{"formula": "Nb14S5", "sg": "#62", "xc": "DFT (r2SCAN)", "unit cell volume [Å³]": 1250, "number of formula units Z": 4}
{"formula": "PtNiCu3Al5", "sg": "#99", "xc": "r²SCAN+rVV10", "volume of the unit cell (Z = 1) [Å³]": 128.7, "volume per atom [Å³]": 12.87}
{"formula": "CsPd2PbSn", "sg": "I4mm", "xc": "DFT (PBE)", "unit cell volume (10 atoms) [Å³]": 309.5}
{"formula": "stannite-type CuZn2InSe4", "xc": "r²SCAN+rVV10", "cell volume V [Å³]": 372.8, "number of atoms in the cell": 16}
{"formula": "wurtzite cadmium sulfide", "sg": "#186", "xc": "rVV10", "volume of the conventional unit cell [Å³]": 105.2, "number of formula units Z": 2}
{"formula": "Hf5Pd", "sg": "#65", "xc": "DFT (r2SCAN)", "volume of the conventional unit cell (12 atoms) [Å³]": 247.5}
{"formula": "AlN (aluminum nitride)", "sg": "#216", "xc": "PET-OMat-S (machine-learned potential)", "volume of the conventional unit cell (Z = 4) [Å³]": 85.30}
{"formula": "V6RuPd", "sg": "#200", "xc": "BEEF-vdW", "cell volume V (Z = 1) [Å³]": 110.3}